[rVV10] monoclinic Ga4S3Te3 (Cm): volume of the conventional unit cell = 525.3 Å³, number of formula units Z = 2
[DFT (r2SCAN)] TlBa2TaNb2O10 (Cmcm): volume of the conventional unit cell (64 atoms) = 986.2 Å³